Computed values

r2SCAN run on LiRuGe (Cmcm) finished: crystallographic density Dx = 7.54 g cm⁻³, E_compound − E_competing phases = 1 meV per atom, atomization energy per atom = 4.24 eV per atom, density of states at the Fermi level = 0.29 per eV per atom
PBE run on In2GaP3 (Cmc2_1) finished: hole eff. mass (directional harmonic avg.) = 0.168 mₑ